Computed values

## CaMgAg2Au4 (R-3m)
r²SCAN results
DOS at the Fermi level (SOC included): 0.32 per eV per atom